Simulation summary

NiSe₂ (R3̄m)
functional: r2SCAN+D3(BJ)
cell volume V (hexagonal axes, Z = 3): 179.0 Å³

InNiO3 (P4mm)
functional: DFT-PBE
remark: not the ground state
volume of the conventional unit cell (5 atoms): 58.94 Å³

Ca2Ni3Al9 (Cmcm)
functional: DFT-r2SCAN
cell volume (Z = 4): 884.2 Å³

GeO₆SrTe (P312)
functional: DFT-r2SCAN
unit cell volume: 121.6 Å³
number of atoms in the cell: 9
volume per atom: 13.51 Å³

CRe₂ (P6₃/mmc)
functional: vdW-DF-cx
volume of the conventional unit cell (Z = 2): 68.82 Å³

O₄ScW (Cmmm)
functional: r2SCAN+U
unit cell volume (Z = 2): 140.4 Å³

K₂(HF)₄F₂·H₂O (C2)
functional: r2SCAN+rVV10
unit cell volume (Z = 2): 369.3 Å³

t-HfO₂
functional: PET-MAD-S 1.6+D3(BJ) (machine-learned potential)
unit-cell volume (6 atoms): 66.09 Å³

HgTi (P4/nmm)
functional: DFT-PBEsol
cell volume V: 73.69 Å³
number of formula units Z: 2
volume per atom: 18.42 Å³

RuSn₈ (P6̄2m)
functional: DFT-PBEsol
unit cell volume (Z = 1): 223.2 Å³

rhombohedral double perovskite Ba₂BiO₆Sb
functional: GAM
volume of the conventional unit cell (hexagonal axes, Z = 3): 489.2 Å³

cubic F₆K₂Si
functional: DFT-PBEsol
conventional cell volume: 525.8 Å³
number of atoms in the cell: 36

Hf₃Se₄Te₂ (C2/m)
functional: optB88-vdW
unit-cell volume (18 atoms): 504.4 Å³

PtLi2H2 (I4/mmm)
functional: DFT-PBEsol
cell volume V: 97.41 Å³
number of formula units Z: 2

Cl₃PdTl (Pm3̄m)
functional: r2SCAN+rVV10
unit cell volume: 116.7 Å³
number of atoms in the cell: 5
volume per atom: 23.34 Å³

InIrS (Pmn2₁)
functional: MACE-MPA-0 (machine-learned potential)
remark: doubtful: it relaxed to a cell whose proportions differ from the given one's by over 8%
unit cell volume (Z = 2): 114.4 Å³
volume per atom: 19.07 Å³

Ni₄O₇Rb₂Zn₂ (P4₂/mnm)
functional: PBE+U
cell volume (30 atoms): 401.4 Å³

Sb₂SnTe₄ (I4̄m2)
functional: MACE-MPA-0 (machine-learned potential)
conventional cell volume: 476.1 Å³
number of atoms in the cell: 14

InNbNi₂ (P4/mmm)
functional: DFT-PBE
cell volume (Z = 1): 62.20 Å³
volume per atom: 15.55 Å³

Hf3BC3 (P4/mmm)
functional: PET-OMAD-S (machine-learned potential)
unit cell volume (7 atoms): 81.08 Å³

Cr₆Zr₇ (R3̄m)
functional: DFT-PBEsol
unit cell volume (hexagonal axes): 648.5 Å³
number of atoms in the cell: 39

NbPtTa₄ (Amm2)
functional: DFT-r2SCAN
cell volume V: 208.9 Å³
number of formula units Z: 2

GeSb₂Se₄ (R3m)
functional: optB88-vdW
volume of the unit cell (hexagonal axes, 21 atoms): 584.5 Å³
volume per atom: 27.84 Å³

BrClZr (P2₁/m)
functional: r2SCAN+D3(BJ)-ATM
cell volume: 145.0 Å³
number of atoms in the cell: 6